compound; symmetry; method; remark; result
GeBi2Te4; I-4m2; GFN1-xTB (tight binding); -; cell volume (14 atoms) 409.5 Å³
Be5Ge3Si2N10; Pm; DFT-PBE; -; cell volume (20 atoms) 180.4 Å³
CsCu3S2; P-3m1; DFT-r2SCAN; -; "conventional cell volume 163.7 Å³; number of atoms in the cell 6"
MoFe3Al2; P-3m1; DFT-r2SCAN; -; "conventional cell volume 71.28 Å³; number of atoms in the cell 6"
C40 TaSi2; P6422; DFT-r2SCAN; -; unit-cell volume (Z = 3) 129.7 Å³
Mg2SSe; P-4m2; DFT-PBEsol; -; "unit cell volume 97.11 Å³; number of formula units Z 1"
Ti2Ag2NiCuZn2; P-4m2; DFT-PBEsol; -; unit cell volume (8 atoms) 113.4 Å³
LiMgPtSn; F-43m; DFT-r2SCAN; -; "unit-cell volume (16 atoms) 266.9 Å³; volume per atom 16.68 Å³"
rock-salt InSb; Fm-3m; DFT (LDA); -; cell volume (8 atoms) 216.0 Å³
TaVSn; Cmcm; DFT-r2SCAN; -; volume of the conventional unit cell (Z = 4) 212.9 Å³
K4CaF6; R-3c; DFT-r2SCAN; -; "volume of the unit cell (hexagonal axes) 1179 Å³; number of formula units Z 6"
C2Si3; Imm2; PET-OMat-S (machine-learned potential); doubtful: it relaxed to a cell whose proportions differ from the given one's by over 8%; "unit cell volume (Z = 4) 243.9 Å³; volume per atom 12.19 Å³"
Sr3CaO4; Pm-3m; DFT-r2SCAN; -; "cell volume V 131.2 Å³; number of formula units Z 1; volume per atom 16.40 Å³"
MnCrN2; P4/mmm; DFT-r2SCAN; -; unit cell volume (4 atoms) 36.20 Å³
strontium aluminate; P21/m; rigid-ion Morse (force field); -; cell volume V (14 atoms) 155.1 Å³
HfSe2I2; C2/m; HSE06+D3; -; "volume of the unit cell 601.4 Å³; number of formula units Z 4"
KPd2P2; I4/mmm; HISS; -; "unit cell volume (Z = 2) 220.4 Å³; volume per atom 22.04 Å³"
BaSrZr2O6; R3m; DFT-r2SCAN; -; "conventional cell volume (hexagonal axes) 438.1 Å³; number of formula units Z 3; volume per atom 14.60 Å³"
CsLiSnS2; C2/m; DFT-r2SCAN; -; "volume of the conventional unit cell 579.0 Å³; number of atoms in the cell 20"
Ir5Ni3; I-4m2; DFT-r2SCAN; -; "cell volume V (Z = 2) 207.5 Å³; volume per atom 12.97 Å³"
Ca2TlGaN2; P4mm; DFT-PBEsol; -; unit cell volume (Z = 1) 102.5 Å³
B2PN; Amm2; GFN1-xTB (tight binding); -; "unit cell volume (8 atoms) 94.25 Å³; volume per atom 11.78 Å³"
HfZrSbAs; P-6m2; DFT-r2SCAN; -; unit cell volume (8 atoms) 176.2 Å³
ordered Zr0.25Hf0.75Se2; R-3m; rev-vdW-DF2; -; "unit cell volume (hexagonal axes) 924.7 Å³; number of atoms in the cell 36"